Simulation summary

[HSE06] Rh4Pt3Sn (C2/m): theoretical band gap = 0.00 eV
[DD-PBE0] PbMoO4 (lead(II) molybdate) (I4_1/amd, No. 141): theoretical band gap = 4.73 eV
[DD-r²SCANH with spin-orbit coupling] LiAsP2S6 (R3, No. 146): theoretical band gap = 2.67 eV
[LDA] TaSiGe (P4/nmm): theoretical band gap = 0.00 eV [experimental value: TaSiGe (phase not stated): band gap = 0 eV (metallic, no gap)]
[r2SCAN] SrNiIn (Pnma, No. 62): theoretical band gap = 0.00 eV
[G0W0 with spin-orbit coupling] YSc2N3 (P-3m1, No. 164): theoretical band gap = 1.05 eV
[HSE06] AuAlSiSe4 (I-4, No. 82): theoretical band gap = 2.23 eV
[HSE06] KMnCl3 (Pm-3m): theoretical band gap = 5.44 eV
[r2SCAN] CaAl2O4 (calcium monoaluminate) (P2_1/m, No. 11), uniaxial [100] strain of -2.4%: theoretical band gap = 5.53 eV
[r2SCAN] cristobalite-type PNO (I2_12_12_1, No. 24), under biaxial strain of -2% in the (010) plane: theoretical band gap = 5.71 eV
[HSE06] two-layer pseudowollastonite (monocalcium silicate) (C2/c, No. 15), +2.4% [001] uniaxial strain, lateral dimensions fixed: theoretical band gap = 6.45 eV
[MS1] MnBeZn2O4 (I-42m, No. 121): theoretical band gap = 0.43 eV
[HSE06] CsErS2 (R-3m, No. 166): theoretical band gap = 3.09 eV
[HSE06+D3] rutile nickel difluoride (remark: D3 may have made this false): theoretical band gap = 5.98 eV [experimental value: band gap = 9.0 eV]
[r²SCAN0] RbInO2 (R3m): theoretical band gap = 4.75 eV
[HSE06] K3CeSc3Se8 (R-3m, No. 166): theoretical band gap = 1.90 eV
[QSGW] cubic Hf3N4 (I-43d), -3% biaxial strain in the (110) plane: theoretical band gap = 1.99 eV [experimental value: unstrained Hf3N4 (cubic Th3P4 type, I-43d): band gap = 1.8 eV (nearly direct; spectroscopy combined with theory, soft X-ray spectroscopy)]
[r²SCAN+rVV10] PdAu2AgIn (P3m1, No. 156): theoretical band gap = 0.00 eV
[MN15] SrAl2Te4 (P4/nbm, No. 125), under biaxial strain of -3% in the (110) plane: theoretical band gap = 3.33 eV
[HSE06] C18H10Br2N2O4 (P2_1/c, No. 14): theoretical band gap = 1.93 eV
[HSE06] Ce2CuScS5 (Cmc2_1, No. 36): theoretical band gap = 0.84 eV
[HSE06] HfMo3N4 (I4/mmm, No. 139), using the HfTi3N4 cell parameters: theoretical band gap = 0.00 eV
[HSE06] Mg6Sb2PN (Fm-3m, No. 225): theoretical band gap = 1.22 eV
[HSE06] WMo3S2Te6 (Imm2, No. 44): theoretical band gap = 0.89 eV